DFT results

antifluorite lithium sulfide | vdW-DF3-opt2 | volume of the unit cell 181.7 Å³ | number of atoms in the cell 12
Cu2ZnSiSTe3 (Cm) | optB88-vdW | volume of the unit cell (Z = 2) 400.1 Å³
Ca4Au4BiSb3 (P-43m) | r²SCAN | volume of the unit cell (12 atoms) 314.5 Å³
MgCd2ZnS2O2 (Amm2) | PBE+D3(BJ) | volume of the unit cell (16 atoms) 307.5 Å³
hafnium ditelluride (Pa-3) | MACE-MPA-0 (machine-learned potential) | volume of the unit cell 359.1 Å³ | number of atoms in the cell 12 | volume per atom 29.92 Å³
NiFe (C2/m) | EAM (force field) | volume of the unit cell 90.89 Å³ | number of atoms in the cell 8
Pb5TeSe4 (P-1) | GFN1-xTB (tight binding) | volume of the unit cell 267.0 Å³ | number of formula units Z 1
TiRuRhZn (P4mm) | r²SCAN | volume of the unit cell 55.55 Å³ | number of atoms in the cell 4
Sc5Bi4Te (I4/mmm) | BEEF-vdW | volume of the unit cell 550.9 Å³ | number of formula units Z 2
Ba3Hf2TiO9 (P-3m1) | PW91 | volume of the unit cell (Z = 1) 212.7 Å³
Pb3SSe2 (C2/m) | LDA | volume of the unit cell (12 atoms) 314.2 Å³ | volume per atom 26.19 Å³
SrNi4O8 (R-3m) | HSE06 | volume of the unit cell (hexagonal axes, Z = 3) 494.2 Å³
Ta3SnB (Cmcm) | r²SCAN+rVV10 | volume of the unit cell (Z = 4) 320.0 Å³
Pb2SeTe (P-6m2) | r²SCAN+SOC | volume of the unit cell 473.5 Å³ | number of formula units Z 3
CaScAu2Ge2 (P-3m1) | MACE-MPA-0 (machine-learned potential) | volume of the unit cell (Z = 1) 122.4 Å³ | volume per atom 20.40 Å³
MgScPt (P2_1/m) | rev-vdW-DF2 | volume of the unit cell (Z = 2) 112.3 Å³